First-principles data

compound	space group	case	method	remark	result
ZnInPS	R3m	S on P's site, in the growth that favours it most	r2SCAN with HSE06 band edges	-	defect formation enthalpy with the Fermi energy at midgap -0.07 eV
cubic GaVO4	F-43m	-	r2SCAN+D3(BJ)	-	ε_s 5
tetragonal Sr2PtCu3As4	P-4m2	-	DFT-r2SCAN	-	reflectivity (450 nm) 34 %; reflectivity (550 nm) 32 %; reflectivity (633 nm) 45 %; reflectivity (650 nm) 48 %
orthorhombic CoZnIn	Pmmm	-	DFT-r2SCAN	metallic, and in good metals electrons carry most of the heat	B/G 1.72; longitudinal elastic wave velocity (v_l) 4.62 km s⁻¹; transverse sound velocity 2.64 km s⁻¹; Debye sound velocity v_D 2.93 km s⁻¹; Debye characteristic temperature 340 K; minimum lattice thermal conductivity 0.83 W/(m K)
tetragonal Hf2Al	I4/mmm	-	DFT-PBEsol	without LO-TO splitting	highest-frequency Γ mode without LO–TO splitting 271 cm^-1
monoclinic Mo2As3	C2/m	-	DFT-r2SCAN	-	resistivity × MFP, worst axis 55.5 ×10⁻¹⁶ Ω m²
monoclinic MgAg2Al2	C2/m	external pressure of 4.5 GPa	DFT-HSE06	-	density of states within about 0.2 eV of the Fermi energy 0.188 states/eV per atom
YScAl2O6	R-3	-	DFT-r2SCAN	-	directional harmonic mean hole mass ⟨1/m_h*⟩⁻¹ 1.306 m0; Γ-point frequency of the computational cell's topmost phonon branch 698.7 cm^-1; ΔE_mix vs. R-3 YSc3O6 and R-3 YAl3O6 -1.083 meV/atom
trigonal BaMg2FeH8	P-3m1	conduction electrons	r2SCAN + spin-orbit coupling	-	S (600 K, doping 1e+18 cm⁻³) -650 μV K⁻¹; S (600 K, doping 1e+19 cm⁻³) -452 μV K⁻¹; S (600 K, doping 1e+20 cm⁻³) -258 μV K⁻¹; S (600 K, doping 1e+21 cm⁻³) -94 μV K⁻¹
MgO(100) grown on Cu2MgSiS4(010)	-	-	r2SCAN+rVV10	-	ideal work of separation 0.351 J/m²; shortest distance across the interface 2.80 angstrom; interfacial dipole -0.161 eV
cubic Ga7AlAs8	F-43m	-	DFT-r2SCAN	-	most intense Raman peak 262 cm^-1; percent of the area under the Raman spectrum due to the strongest band 85; Raman efficiency of the strongest peak 3500 ×10⁻⁹ per cm per sr; total Raman efficiency S_tot 4200 ×10⁻⁹ per cm per sr; average high-frequency dielectric constant ε_∞ 11.12
fluorite-type PtSn2	Fm-3m	-	DFT-r2SCAN	-	calculated energy band gap 0.0 eV
orthorhombic Hf2Zr	Cmcm	-	DFT-r2SCAN	-	reflectivity (450 nm) 58 %; reflectivity (550 nm) 60 %; reflectivity (633 nm) 57 %; reflectivity (650 nm) 56 %
BiScF6	R-3	-	DFT-r2SCAN	-	max. polar LO freq. 591 cm^-1
PdPtBr6	P-31m	-	r2SCAN+rVV10	-	total magnetic moment per atom 0.0 μB per atom
La0.82Zr0.18O1.59 glass	-	-	r2SCAN+rVV10	a learned potential made the glass; this method failed its lab check; its conductivities tend to be low	600 K thermal conductivity by the Allen-Feldman (AF) method 0.832 W/(m K)